Simulation summary

Sr₁.₁₂₅Ca₁.₈₇₅SiO (Pnma), disordered solid solution by HSE06 (remark: The cell didn't keep the structure that is given, since the atoms of one kind of site moved 0.30 Å together, so its values are those of a distorted form) => theoretical VBM–CBM gap 0.6 eV
trigonal Cs1 Ga1 H1 Sb1 (P3m1) by r2SCAN+rVV10 => ΔE_hull 0.0 meV/atom, cohesive energy 2.67 eV atom⁻¹, crystallographic density D_x 4.87 g/cc, formation energy per atom including spin-orbit coupling -0.440 eV atom⁻¹
C15 ytterbium dialuminide by r2SCAN, corrected for spin-orbit coupling => enthalpy of formation -0.5 eV atom⁻¹
tetragonal Al1 Cu1 Ge1 S4 (I4̄), Al-on-Cu antisite defect (Al_Cu) by HSE06 (remark: further charges may be stable) => ε(2+/0) − E_v 1.89 eV, E_c − ε(2+/0) 1.08 eV, ε(0/-) − E_v 2.42 eV, E_c − ε(0/-) 0.55 eV, ε(-/2-) − E_v 2.76 eV, E_c − ε(-/2-) 0.21 eV
triclinic C₁₀H₇N₃O (P1̄) by HSE06 => theoretical direct gap E_g^dir 3.37 eV, theoretical band gap including spin-orbit coupling 3.22 eV
triclinic F6 Hg1 Ru1 (P1̄) by r2SCAN => site-projected magnetic moment of Ru 1.16 μ_B
monoclinic Ag1 Ba1 S3 Sc1 (P2₁/m) by r2SCAN => Ag RMS displacement per axis at 0 K 0.049 Å, Ba RMS displacement per axis at 0 K 0.041 Å, Sc RMS displacement per axis at 0 K 0.048 Å, S RMS displacement per axis at 0 K 0.053 Å
monoclinic CuSiF₆·4H₂O (P2₁/c), (001) facet, top layer FH₂, then FO, from the bulk band edges by HSE06 => surface EA 3.2 eV
trigonal Pd2 Pt1 Se3 Te3 (P3m1), (112̄0) facet, 7.8 Å thick layer by PET-OMat-S (machine-learned potential) => γ_surf 0.7 J/m2
triclinic C₁₆H₄Cl₄As₄ (P1̄) by r2SCAN (remark: doubtful: it includes the strain energy of another functional's geometry) => enthalpy of formation 0.2 eV atom⁻¹
trigonal Co1 Cu1 (P3m1) by AM05 => N(E) within ~0.4 eV of E_F 0.695 states/eV per atom, spin polarization P close to the Fermi level -52.57 %, maximum local spin moment 1.715 μ_B
triclinic C₁₃H₁₃N₅O (P1̄) by r2SCAN+rVV10 => electron effective mass at 10° from [11̄0] 1.9 m₀, electron effective mass at 5° from [111] 7.3 m₀, electron effective mass at 14° from [111̄] 22 m₀